Computed values

compound  space group  case  method  remark  result
rhombohedral Ni3Pd2  R-3m, No. 166  (0001) facet, Pd termination above Ni  DFT-r2SCAN  -  m_loc of the uppermost Ni sites 1.03 μ_B
hexagonal Na2O2  P-62m, No. 189  (10-10) facet, Na termination above 2 O, Na and Na2O2, from the bulk band edges  DFT-r2SCAN  -  surface ionization potential 3.77 eV
monoclinic Ga3Al3NAs5  Pm, No. 6  neutral Ga vacancy (V_Ga) (site 3 of 3), 24-atom cell, from the pure elements  DFT-HSE06  doubtful: it includes the strain energy of another functional's geometry  defect formation energy 4.01 eV
hexagonal YRh6P4  P-6, No. 174  -  DFT-r2SCAN  -  density ρ 8.76 g cm⁻³
NbWCu2Al4  C222  C222 order  SOGGA  -  DOS near E_F (about ±0.4 eV) 0.592 states/eV per atom
tetragonal Er2OsIr  P4/mmm, No. 123  -  DFT-r2SCAN  -  density ρ 15.67 g cm⁻³; decomposition energy (negative if stable) 148 meV per atom; density of states at the Fermi level 0.46 per eV per atom
monoclinic Sc4CI2Br3  C2/m, No. 12  -  r²SCAN+rVV10  -  total DOS at the Fermi energy calculated with SOC 0.44 per eV per atom
trigonal NbIr2Cu3Al2  P3m1, No. 156  -  DFT-r2SCAN  -  cell parameter a 4.155 Å; lattice parameter c 7.841 Å; density ρ 10.23 g cm⁻³; ⟨d_NN⟩ 2.506 Å
Sc5ZrCo4  Cm  double counting: fixed, bands: r2scan, kelvin: 600  r²SCAN+DMFT at 600 K with a fixed double counting, paramagnetic  -  charge gap of the paramagnetic DMFT solution 0.0 eV; DMFT quasiparticle mass enhancement m*/m_b 1.20; electronic specific heat coefficient γ per formula unit from dynamical mean-field theory 27.5 mJ/(mol K²); maximum single-axis long-lived local moment of the paramagnetic phase from DMFT 0.16 μ_B; largest single-axis instantaneous local moment from dynamical mean-field theory 1.37 μ_B
tetragonal Cu2AlBS4  I-4, No. 82  Ni incorporated on the Cu sublattice (Ni_Cu), site 2c at 0 0.5 0.25  r²SCAN with HSE06 band edges  -  number of unpaired electrons in the +1 charge state 2; number of unpaired electrons in the 0 charge state 1; number of unpaired electrons in the -1 charge state 0.00
rhombohedral Ba2Ni2Ir  R-3m, No. 166  -  r²SCAN+rVV10  -  mean atoms-in-molecules (AIM) charge on Ni -0.26 e; mean atoms-in-molecules (AIM) charge on Ir -1.03 e
MgHg4S4Se  R3m  +1.6% biaxial strain in the (0001) plane, other dimensions held  DFT-r2SCAN  -  ⟨d_NN⟩ 2.569 Å; shortest Mg nearest-neighbour distance 2.471 Å; maximum first-shell Mg–neighbour separation r_max 2.590 Å
rhombohedral Ga5In2P4Sb3  R3m, No. 160  -  DFT-r2SCAN  -  volume per atom 25.4 Å³ per atom
PbZrF6  Cmme  holes  r²SCAN + SOC  -  Seebeck coefficient at 300 K and a carrier concentration of 1e+18 cm⁻³ 567 μV K⁻¹; Seebeck coefficient at 300 K and a carrier concentration of 1e+19 cm⁻³ 371 μV K⁻¹; Seebeck coefficient at 300 K and a carrier concentration of 1e+20 cm⁻³ 195 μV K⁻¹; Seebeck coefficient at 300 K and a carrier concentration of 1e+21 cm⁻³ 74 μV K⁻¹
YPdIn6  P4/mmm  -  DFT-r2SCAN  -  In–In nearest-neighbor distance 2.71 Å; nearest-neighbour Pd–In distance 2.76 Å; nearest-neighbour Y–In distance 3.47 Å
Pt (111)–single-layer BiOCl interface  -  -  r²SCAN+rVV10 with HSE06 band edges  this method failed a lab check: a barrier's change between two contacts, against spectra  Schottky barrier Φ_p 2.979 eV